{"formula": "ZrCl2", "sg": "P63/mmc", "case": "carriers: electrons", "xc": "a calculation of masses (PBEsol's bands fitted to HSE06's, without spin-orbit coupling)", "smallest HSE06-calculated vertical energy difference between the electron band and the next band near the CB edge [eV]": 0.37, "limited electron m*_DOS (HSE06) [m_0]": 2.17}